Simulation summary

Formula, Symmetry, System, Functional, Remark, Result, observed
Co2CuNi2Ru2, Pm, -, r2SCAN+rVV10, -, calculated band gap 0.00 eV, -
O9P3RbZn, R32, -, DFT-r2SCAN, -, refractive indices for light polarised (across c) 1.501; refractive indices for light polarised (along c) 1.514, -
Ca3MnS8Y3, R-3m, -, DFT-r2SCAN, -, elastic constant (C11) 127 GPa; elastic constant (C12) 37.9 GPa; elastic constant (C13) 44.7 GPa; elastic constant (C33) 107 GPa; elastic constant (C44) 51.8 GPa; elastic constant (C14) -15.0 GPa, -
Cu2Ge2Y, I4/mmm, face: (0 0 1), DFT-r2SCAN, -, share of the equilibrium shape on {001} 0.0 %, -
AsLa6P2Se3, C2/m, -, r2SCAN+rVV10, -, resistivity times mean free path along worst axis 24.8 ×10⁻¹⁶ Ω m², -
"cobalt-gallium-boron metallic glass (85 at.% Co, 5 at.% Ga and 10 at.% B)", -, -, DFT-r2SCAN, a learned potential made the glass; some cells are partly ordered, harmonic heat capacity (500 K) 0.437 J/(g K); harmonic heat capacity (600 K) 0.443 J/(g K), -
Br3CaLi, R3c, -, rev-vdW-DF2, -, formation energy -2.11 eV per atom, -
ordered IrSn0.75Ge0.25, Pm, -, DFT-r2SCAN, -, states at the Fermi level 0.36 per eV per atom, -
W3RuN4, P3m1, -, DFT-PBEsol, without LO-TO splitting, highest zone-center phonon 739 cm⁻¹, -
Mn2S4V(001) slab, C2/m, 15.6 Å film, DFT-HSE06, doubtful, work function 5.58 eV, -
Pb3SSe2, P-3m1, +1.5% biaxial strain in the (0001) plane, DFT-r2SCAN, -, lowest optical phonon at the zone centre (negative if imaginary) -25.55 cm⁻¹, -
Ba6CuPt2, C2/m, -, r2SCAN+rVV10, -, mean Bader basin volume (Ba) 45.9 Å³; mean Bader basin volume (Pt) 43.9 Å³; mean Bader basin volume (Cu) 41.0 Å³, -
CaSe2O5, Pbca, "C on O's site, site 8c at 0.21 0.21 0.01", r2SCAN with HSE06 band edges, further charges may be stable, transition level above valence band (+4/+2) 0.97 eV; transition level below conduction band (+4/+2) 3.93 eV; transition level above valence band (+2/+1) 1.51 eV; transition level below conduction band (+2/+1) 3.39 eV; transition level above valence band (+1/0) 1.88 eV; transition level below conduction band (+1/0) 3.02 eV, -
crystalline Ta3Ru on amorphous HfSiO4 with 7 O/nm² between them, -, -, DFT-r2SCAN, a learned potential made the glass; this method failed its lab check, effective work function 4.659 eV, -
MgO, P3m1, -, M08-HX, -, calculated band gap 8.06 eV, MgO (Fm-3m): band gap = 8.0 eV (probably optical gap)
O12Pb4Ti3Zr, I4mm, "neutral vacancy on the zirconium sublattice (VZr), Zr-rich", DFT-r2SCAN, -, unrelaxed formation energy 17.40 eV; change of net moment 2 μB, -
CsF7Mo, Pa-3, -, DFT-r2SCAN, -, field gradient Vzz (Mo) -7.41 ×10²¹ V/m²; field gradient's asymmetry (Mo) 0.00; quadrupole coupling size (Mo) 3.94 MHz; highest NQR line (Mo) 1.18 MHz, -
1T-S2Zr, -, scandium-for-zirconium substitution (ScZr), DFT-HSE06, -, transition level above valence band (0/-1) 0.02 eV; transition level below conduction band (0/-1) 1.65 eV, -
příbramite (CuSbSe2), Pnma, -, r2SCAN+rVV10, -, elastic constant (C44) 24.0 GPa; elastic constant (C55) 22.2 GPa; elastic constant (C66) 24.1 GPa, -
amorphous Si71Sr15Al14 oxynitride with 50% N, -, -, DFT-r2SCAN, a learned potential made the glass, static dielectric constant 8.418, -
VTi3S4Te4, P3m1, -, rVV10, -, formation energy -0.94 eV per atom, -
CuOTeY, P4/nmm, -, r2SCAN shifted to the HSE06 gap, -, calculated onset above band gap 0.63 eV; onset of direct absorption at 10 per μm 3.04 eV; direct absorption at 589 nm 0.00 per μm; efficiency of an ideal solar cell 0.5 μm thick by direct absorption 5.7 %, -
C15H15ClF3NO3S, P-1, -, r2SCAN+rVV10, -, volume 10.4 Å³ per atom, -
AsCuGa2S2, I-4m2, at 300 K, DFT-r2SCAN, -, cubic forces at classical thermal displacements percent of harmonic 19; four phonon percent of heat carrying phonons scattering 13; tunnelling percent of conductivity 1, -